Q: What does r²SCAN give for orthorhombic Ca2 N5 Np1 Ta1 in Cmc2$_{1}$?
A: The electrons per atom (filled shells, Np 6d) is 2.0, the band centre from the valence band top (filled shells, Np 6d) is -3.05 eV, the electrons per atom (filled shells, Np 5f) is 3.8, the band centre from the valence band top (filled shells, Np 5f) is -1.09 eV, the electrons per atom (filled shells, Ta 5d) is 2.8 and the band centre from the valence band top (filled shells, Ta 5d) is -3.15 eV.

Q: What does r²SCAN give for the Mössbauer signal from 119Sn nuclei in tetragonal Ba3 Sn2 in P4$_{3}$2$_{1}$2?
A: The isomer shift against CaSnO3 or SnO2 (Sn) is 1.94 mm/s, the quadrupole splitting (Sn) is -1.28 mm/s, the field gradient Vzz (Sn) is 15.2 ×10²¹ V/m² and the field gradient's asymmetry (Sn) is 0.24.

Q: What does PBEsol give for trigonal Cu3 Mg2 Ni1 in P$\bar{3}$m1?
A: The calculated band gap is 0.00 eV.

Q: What does r2SCAN+rVV10 give for monoclinic Al1 As3 Cd1 Ge1 in Pc?
A: The energy of formation is -0.28 eV/atom.

Task: estimate the MS2 result for wurtzite zinc(II) sulfide.
Answer: calculated band gap 2.62 eV
As measured, it has a band gap of 3.91 eV (2H, 2 K, gap at Gamma).

Q: What does optB88-vdW give for Rh3IrAl4 in P4/mmm?
A: The density of states within about 0.2 eV of the Fermi level is 0.342 states/eV per atom.

Q: What does r²SCAN give for orthorhombic Cu3 Ge1 O4 in Pmn2$_{1}$ (remark: may be too low, without LO-TO splitting)?
A: The highest phonon frequency is 762 cm-1.

Task: estimate the r²SCAN result for orthorhombic Au3 Cu1 Zn2 in Cmmm.
Answer: elastic constant (C44) 56.7 GPa, elastic constant (C55) 57.1 GPa and elastic constant (C66) 1.9 GPa

Q: What does r²SCAN give for hexagonal Sc8 Te1 in P$\bar{6}$2m?
A: The plasma frequency is 2.38 eV, the rms Fermi velocity is 2.30 ×10⁵ m/s, the resistivity times mean free path is 21.3 ×10⁻¹⁶ Ω m², the lowest plasma frequency is 1.21 eV, the highest plasma frequency is 3.74 eV and the resistivity times mean free path along best axis is 9.22 ×10⁻¹⁶ Ω m².

Q: What does r²SCAN give for monoclinic Ca4 Ir1 Mg1 in C2/c?
A: The states at Fermi level with spin-orbit coupling is 0.61 per eV per atom and the cohesive energy with spin-orbit coupling is 2.95 eV/atom.

Task: estimate the r²SCAN result for monoclinic Hf3 Si4 Y2 in P2$_{1}$/c.
Answer: states at the Fermi level per eV per atom of its element (Y 4d) 0.74, states at the Fermi level per eV per atom of its element (Hf 5d) 1.05 and states at the Fermi level per eV per atom of its element (Si 3p) 0.11

Task: estimate the r²SCAN result for tetragonal As2 Li1 Mn2 Na1 in P4/nmm.
Answer: bulk modulus 41 GPa

Q: What does r2SCAN+rVV10 give for a ruthenium ditelluride (111) (Pa$\bar{3}$)/molybdenum diselenide (0001) (P6$_{3}$/mmc) junction?
A: The work of separation is 0.399 J/m², the shortest distance across is 3.45 Å and the interface dipole is 0.0383 eV.

Q: What does r2SCAN+D3(BJ) give for monoclinic As1 S2 in C2?
A: The lowest optical phonon at the zone centre (negative if imaginary) is 34.54 cm⁻¹.

Task: estimate the HSE06 result for trigonal Al1 Ba2 Ga1 H2 Sn2 in P3m1.
Answer: calculated band gap 0.99 eV

Task: estimate the r2SCAN+U+rVV10 result for tetragonal Cr1 O6 Sn2 in P$\bar{4}$2$_{1}$m (remark: the magnetic order is undecided).
Answer: net moment 0.22 μB/atom

Q: What does r²SCAN give for orthorhombic H4 K3 Pd2 in Cmcm?
A: The reflectance (450 nm) is 14 %, the reflectance (550 nm) is 28 %, the reflectance (633 nm) is 37 % and the reflectance (650 nm) is 37 %.

Task: estimate the r2SCAN with HSE06 band edges result for a $\mathrm{Be_{B}}$ center in orthorhombic strontium metaborate (SrB$_{2}$O$_{4}$) in Pbcn.
Answer: zero phonon line (electron capture at charge 0) 5.07 eV, relaxation energy (electron capture at charge 0) 1.43 eV, mean phonon energy (electron capture at charge 0) 75 meV, lower bound on the Huang Rhys factor (electron capture at charge 0) 19.0, classical barrier to nonradiative capture (electron capture at charge 0) 2.31 eV and emission peak if radiative (electron capture at charge 0) 3.64 eV

Task: estimate the PBEsol result for ZnIn3AsSe4 in P1 (P1 order with 44% unlike pairs).
Answer: energy relative to the P1 order with 50% unlike pairs 4.882 meV/atom

Q: What does r²SCAN give for orthorhombic H6 Ni2 Ti1 Zr1 in Amm2?
A: The energy of formation is -0.41 eV/atom.

Q: What does r²SCAN give for tetragonal Co1 Fe3 in I4/mmm?
A: The interband ε2 (0.5 eV) is 40, the interband ε2 (0.75 eV) is 31, the interband ε2 (1 eV) is 22, the interband ε2 (1.25 eV) is 22, the interband ε2 (1.5 eV) is 23 and the interband ε2 (2 eV) is 20.

Q: What does r²SCAN give for orthorhombic As1 N1 Zr3 in Cmcm?
A: The electrons per atom (filled shells, Zr 4d) is 2.9, the band centre from the Fermi level (filled shells, Zr 4d) is -2.59 eV, the electrons per atom (filled shells, As 4s) is 1.5, the band centre from the Fermi level (filled shells, As 4s) is -12.15 eV, the electrons per atom (filled shells, As 4p) is 3.7 and the band centre from the Fermi level (filled shells, As 4p) is -4.26 eV.

Q: What does HSE06 give for aluminum arsenide (110) (F$\bar{4}$3m) on top of silicon(110) (Fd$\bar{3}$m)?
A: The valence offset (film less substrate) is -0.54 eV.

Q: What does r2SCAN+D3(BJ) give for orthorhombic SiSe2 in Ibam (at 1 GPa) (remark: doubtful: two programs disagree under rev-vdW-DF2)?
A: The calculated band gap is 1.86 eV.
In the lab, SiSe2 (phase not stated) at ambient pressure shows a band gap of 2.4 eV.

Task: estimate the r2SCAN+rVV10 result for Y4BiTe3 in Cmmm.
Answer: mean Bader basin volume (Y) 17.3 Å³, mean Bader basin volume (Bi) 43.2 Å³ and mean Bader basin volume (Te) 41.1 Å³

Q: What does r²SCAN give for the (101) face of tetragonal ytterbium orthophosphate (YbPO$_{4}$) in I4$_{1}$/amd (terminated by Yb over 2 O)?
A: The tensile surface stress averaged over directions is 0.8 N/m.

Q: What does r2SCAN+rVV10 give for a manganese(II) oxide (100) (Fm$\bar{3}$m)/RbO(001) (Immm) junction?
A: The work of separation is 0.192 J/m², the shortest distance across is 3.57 Å and the interface dipole is 0.814 eV.

Q: What does r²SCAN give for the orthorhombic Co3 Ge2 Mn2 P1 V1(122) surface in Amm2?
A: The surface energy is 1.71 J/m2.

Q: What does r²SCAN give for tetragonal Al3 Mn1 Ru2 in P4/mmm?
A: The volume is 13.7 Å³/atom.

Q: What does r²SCAN give for Ba3Sr9Al4O16F4 in P422?
A: The mean phonon frequency (Ba) is 105 cm-1, the mean phonon frequency (Sr) is 148 cm-1, the mean phonon frequency (Al) is 482 cm-1, the mean phonon frequency (O) is 378 cm-1 and the mean phonon frequency (F) is 253 cm-1.

Q: What does PBEsol give for monoclinic Hf1 Li2 Se5 Sr2 in C2/m (under biaxial strain of -1% in the (001) plane)?
A: The volume is 23.4 Å³/atom.

Task: estimate the r2SCAN+rVV10 result for rhombohedral Na3 S3 Se1 Ta1 in R3m.
Answer: hole mass (in the ab plane) 9.2 m_e and hole mass (along c) 12 m_e